DFT results

ordered LaIn0.5Ga0.5 (P4/mmm, no. 123) by r²SCAN -> volume of the conventional unit cell 115.5 Å³, number of atoms in the cell 4
Al3PAs2 (Imm2, no. 44) by PET-OMat-S (machine-learned potential) -> unit-cell volume (Z = 2) 271.2 Å³
Ba16ZnSc7Mo8O48 (I4mm, no. 107) by r2SCAN+U -> conventional cell volume 2197 Å³, number of atoms in the cell 160
CsRb3AuICl2 (Pm, no. 6) by HSE06 -> unit cell volume (8 atoms) 354.4 Å³
Be2Al3BS8 (C2, no. 5) by r²SCAN -> conventional cell volume (28 atoms) 498.1 Å³, volume per atom 17.79 Å³
Sn2STe (P4/mmm, no. 123) by MACE-MPA-0 (machine-learned potential) -> unit cell volume 116.5 Å³, number of formula units Z 1
Z-phase TaCrN by PET-OMat-S (machine-learned potential) -> unit cell volume 67.43 Å³, number of formula units Z 2
La4AgAl (P4/mmm, no. 123) by PBEsol -> cell volume V (6 atoms) 170.1 Å³
Ac3Cu2Ge4 (C2/m, no. 12) by r²SCAN -> volume of the unit cell 439.4 Å³, number of atoms in the cell 18
LaAsTe (Pnma) by PBE -> cell volume 345.8 Å³, number of atoms in the cell 12
Fe2Rh5Ge (Pbam) by r²SCAN -> unit cell volume (Z = 2) 217.8 Å³
Sn2ZnO2Cl2 (C2/m) by PBEsol -> unit-cell volume 267.4 Å³, number of formula units Z 2
Sr2LiAuP2 (Pmm2) by HISS+SOC -> cell volume V 271.6 Å³, number of formula units Z 2
RuIr (P4/mmm, no. 123) by PBEsol -> unit cell volume (Z = 1) 27.39 Å³
Al2AsSb (P-4m2) by PBEsol+D3(BJ) -> volume of the unit cell 100.7 Å³, number of formula units Z 1
CePtCu4 (F-43m, no. 216) by r²SCAN -> unit cell volume (24 atoms) 350.2 Å³
HfTaPt2Si2 (Pmn21) by LDA -> cell volume V (12 atoms) 180.3 Å³
wurtzite AlP (P63mc) by GFN1-xTB (tight binding) -> conventional cell volume (Z = 2) 86.01 Å³, volume per atom 21.50 Å³
garnet-type Li3Sm3Te2O12 by r2SCANh -> unit cell volume 1920 Å³, number of formula units Z 8
Al4C2Ge (R3m, no. 160) by rev-vdW-DF2 -> volume of the conventional unit cell (hexagonal axes) 307.4 Å³, number of formula units Z 3, volume per atom 14.64 Å³
β-copper pyrovanadate by r²SCAN -> volume of the unit cell 584.8 Å³, number of atoms in the cell 44, volume per atom 13.29 Å³
LiBi3Te2 (R-3m, no. 166) by r2SCAN+rVV10 -> cell volume (hexagonal axes) 1156 Å³, number of formula units Z 6, volume per atom 32.11 Å³
MnCu5Sb (P4/mmm) by LDA -> conventional cell volume 95.42 Å³, number of formula units Z 1
CsScO2 (P63/mmc, no. 194) by r²SCAN -> volume of the unit cell (Z = 2) 129.0 Å³, volume per atom 16.13 Å³